PBEsol+DMFT gives Al3NiLa3Ge2 (space group #189) an electronic specific-heat coefficient γ of 10.467 mJ/(mol K²). PBEsol+DMFT predicts that W2IrNi (space group P4/mmm) has an electronic specific-heat coefficient γ of 9.056 mJ/(mol K²). PBEsol+DMFT predicts that corundum vanadium(III) oxide (V2O3) (space group #167) (under biaxial strain of -1% in the (10-10) plane) has an electronic specific-heat coefficient γ of 39.055 mJ/(mol K²). PBEsol+DMFT predicts that the (010) surface of Pd3Te2 (space group Ibam) (5.5 Å film) has an electronic specific-heat coefficient γ of 11.005 mJ/(mol K²). PBEsol+DMFT gives GaCo4La (space group #65) an electronic specific-heat coefficient γ of 119.52 mJ/(mol K²). PBEsol+DMFT gives a (100)-cut slab of CoIr4Ru4 (~8 Å thick, indexed on the ordered crystal's axes) an electronic specific-heat coefficient γ of 40.266 mJ/(mol K²). PBEsol+DMFT predicts that WRuO4 (space group #65) has an electronic specific-heat coefficient γ of 9.666 mJ/(mol K²). PBEsol+DMFT gives BiRhCa (space group #62) an electronic specific-heat coefficient γ of 3.765 mJ/(mol K²). PBEsol+DMFT predicts that Cd3Au4Nb2 (space group #164) has an electronic specific-heat coefficient γ of 16.848 mJ/(mol K²). PBEsol+DMFT gives the Au2Nb (11-20) surface (space group #191) (4.6 Å thin film) an electronic specific-heat coefficient γ of 11.607 mJ/(mol K²). PBEsol+DMFT predicts that the AgTi2Zr3 (110) surface (space group #123) (6.5 Å thin film) has an electronic specific-heat coefficient γ of 23.664 mJ/(mol K²). PBEsol+DMFT gives InRh3 (space group #139) (at the lattice parameters of Pd3In) an electronic specific-heat coefficient γ of 12.228 mJ/(mol K²). PBEsol+DMFT predicts that ReFe2Si3 (space group Cmmm) has an electronic specific-heat coefficient γ of 54.840 mJ/(mol K²). PBEsol+DMFT gives Ca4CdCu3O8 (space group I4/mmm) an electronic specific-heat coefficient γ of 13.23 mJ/(mol K²). PBEsol+DMFT predicts that the CoRhSrAs2 (100) surface (space group #119) (5.9 Å thin film) has an electronic specific-heat coefficient γ of 14.720 mJ/(mol K²). PBEsol+DMFT predicts that ZrGa2-type Al2Ti has an electronic specific-heat coefficient γ of 3.162 mJ/(mol K²). PBEsol+DMFT gives the CoRh (110) surface (space group #141) (5.1 Å thin film) an electronic specific-heat coefficient γ of 46.30 mJ/(mol K²). PBEsol+DMFT predicts that CoPt3Ni4 (space group C2/m) has an electronic specific-heat coefficient γ of 134.88 mJ/(mol K²). PBEsol+DMFT gives SnZnCo2 (space group #225) (under biaxial strain of +2.4% in the (110) plane, other dimensions fixed) an electronic specific-heat coefficient γ of 15.992 mJ/(mol K²). PBEsol+DMFT gives niobium gallium carbide MAX phase (Nb2GaC) an electronic specific-heat coefficient γ of 4.696 mJ/(mol K²). PBEsol+DMFT predicts that GaVHf (space group #129) has an electronic specific-heat coefficient γ of 7.884 mJ/(mol K²). PBEsol+DMFT gives Ir4RuRe (space group #10) an electronic specific-heat coefficient γ of 10.770 mJ/(mol K²). PBEsol+DMFT gives ordered Hf0.5Zr0.5Fe2 (space group #216) (+2% [001] uniaxial strain, lateral dimensions fixed) an electronic specific-heat coefficient γ of 28.086 mJ/(mol K²). PBEsol+DMFT predicts that A15 triniobium aluminide (Nb3Al) (at 3 GPa) has an electronic specific-heat coefficient γ of 19.904 mJ/(mol K²). Experimentally, Nb3Al (Pm-3n) at ambient pressure has a Sommerfeld coefficient of 30.128 mJ/(mol K²) (solid-state reacted high-purity powder, annealed at 700 C). PBEsol+DMFT predicts that NbO (space group Pm-3m) has an electronic specific-heat coefficient γ of 2.564 mJ/(mol K²). As measured, it has a Sommerfeld coefficient of 2.48 mJ/(mol K²) (ordered defect NaCl). PBEsol+DMFT predicts that a (100) film of LaPdGaAl2 (about 9 Å thick ({100} on the underlying tetragonal axes)) has an electronic specific-heat coefficient γ of 7.780 mJ/(mol K²). PBEsol+DMFT predicts that SnNi (space group #194) (-1.5% strain applied along the [0001] axis) has an electronic specific-heat coefficient γ of 2.874 mJ/(mol K²). PBEsol+DMFT predicts that Ga6Co3Ru2Fe (space group #12) has an electronic specific-heat coefficient γ of 20.40 mJ/(mol K²). PBEsol+DMFT predicts that niobium disulphide (NbS2) (space group #160) has an electronic specific-heat coefficient γ of 5.034 mJ/(mol K²). As measured, NbS2 (phase not stated) has a Sommerfeld coefficient of 10.71 mJ/(mol K²). PBEsol+DMFT gives NiTi4InSe8 (space group #216) (at the lattice parameters of InCr4NiSe8) an electronic specific-heat coefficient γ of 50.92 mJ/(mol K²). PBEsol+DMFT predicts that Ni3AuIn4 (space group Im-3m) has an electronic specific-heat coefficient γ of 7.992 mJ/(mol K²). PBEsol+DMFT predicts that CsCl-type RuV has an electronic specific-heat coefficient γ of 9.644 mJ/(mol K²).